Simulation summary

With r²SCAN, we obtain for La8Co3Zn2 in P2/m, #10 an energy above the convex hull of 117 meV/atom, a cohesive energy (E_coh) of 3.77 eV/atom, a N(E_F) of 0.67 per eV per atom, an unrenormalised electronic heat capacity coefficient of 20.7 mJ/(mol K²) and a crystallographic density D_x of 6.18 g/cc.
With r²SCAN, we obtain for Ba6IrCu in R-3, #148 an energy above the convex hull of 50 meV/atom, a cohesive energy (E_coh) of 3.01 eV/atom, a N(E_F) of 0.82 per eV per atom, an unrenormalised electronic heat capacity coefficient of 15.44 mJ/(mol K²), a crystallographic density D_x of 4.45 g/cc and a formation energy E_f calculated with spin–orbit coupling (SOC) of -0.095 eV/atom.
With r²SCAN, we obtain for Ta5Ru6Cu in Immm, #71 an energy above the convex hull of 6 meV/atom, a cohesive energy (E_coh) of 7.17 eV/atom, a N(E_F) of 0.55 per eV per atom, an unrenormalised electronic heat capacity coefficient of 15.5 mJ/(mol K²), a crystallographic density D_x of 14.34 g/cc and a formation energy E_f calculated with spin–orbit coupling (SOC) of -0.387 eV/atom.
With r2SCAN+U, we obtain for FeSnIrO6 in P-31c, #163 an energy above the convex hull of 151 meV/atom, a N(E_F) of 0.25 per eV per atom, an unrenormalised electronic heat capacity coefficient of 5.31 mJ/(mol K²), a crystallographic density D_x of 7.73 g/cc and a formation energy E_f calculated with spin–orbit coupling (SOC) of -1.353 eV/atom.
Calculations on Ti8IrAl2 in Immm, #71 with r²SCAN yield an energy above the convex hull of 77 meV/atom, a cohesive energy (E_coh) of 5.06 eV/atom, a N(E_F) of 0.77 per eV per atom, an unrenormalised electronic heat capacity coefficient of 20.0 mJ/(mol K²), a crystallographic density D_x of 5.64 g/cc and a formation energy E_f calculated with spin–orbit coupling (SOC) of -0.357 eV/atom.
Calculations on PaNp2S3 in C2/m, #12 with r²SCAN yield an energy above the convex hull of 3 meV/atom, a cohesive energy (E_coh) of 5.96 eV/atom, a N(E_F) of 0.74 per eV per atom, an unrenormalised electronic heat capacity coefficient of 10.50 mJ/(mol K²), a crystallographic density D_x of 10.19 g/cc and a formation energy E_f calculated with spin–orbit coupling (SOC) of -1.910 eV/atom.
With r²SCAN, we obtain for ZrAuIn in P63/mmc an energy above the convex hull of 111 meV/atom, a cohesive energy (E_coh) of 4.34 eV/atom, a N(E_F) of 0.71 per eV per atom, an unrenormalised electronic heat capacity coefficient of 5.01 mJ/(mol K²), a crystallographic density D_x of 11.07 g/cc and a formation energy E_f calculated with spin–orbit coupling (SOC) of -0.529 eV/atom.
With r²SCAN, we obtain for Mg2Pd2CuZn5 in P4/mbm, #127 an energy above the convex hull of 107 meV/atom, a cohesive energy (E_coh) of 2.57 eV/atom, a N(E_F) of 0.30 per eV per atom, an unrenormalised electronic heat capacity coefficient of 7.2 mJ/(mol K²) and a crystallographic density D_x of 6.95 g/cc.
With r2SCAN+rVV10, we obtain for PdV2Se2S4 in C2/m, #12 an energy above the convex hull of 97 meV/atom, a cohesive energy (E_coh) of 4.28 eV/atom, a N(E_F) of 0.20 per eV per atom, an unrenormalised electronic heat capacity coefficient of 4.14 mJ/(mol K²) and a crystallographic density D_x of 4.94 g/cc.
With r²SCAN, we obtain for Ba6AuZn2N in P21/c, #14 an energy above the convex hull of 57 meV/atom, a cohesive energy (E_coh) of 2.70 eV/atom, a N(E_F) of 0.56 per eV per atom, an unrenormalised electronic heat capacity coefficient of 13.2 mJ/(mol K²), a crystallographic density D_x of 5.04 g/cc and a formation energy E_f calculated with spin–orbit coupling (SOC) of -0.360 eV/atom.
With r²SCAN, we obtain for Mo4ZnGaC2 in P-6m2, #187 an energy above the convex hull of 90 meV/atom, a cohesive energy (E_coh) of 5.33 eV/atom, a N(E_F) of 0.46 per eV per atom, an unrenormalised electronic heat capacity coefficient of 8.72 mJ/(mol K²) and a crystallographic density D_x of 8.54 g/cc.
Calculations on LiNd4Ge4 in Pnma, #62 with r²SCAN yield an energy above the convex hull of 0.0 meV/atom, a N(E_F) of 0.41 per eV per atom, an unrenormalised electronic heat capacity coefficient of 8.73 mJ/(mol K²) and a crystallographic density D_x of 6.42 g/cc.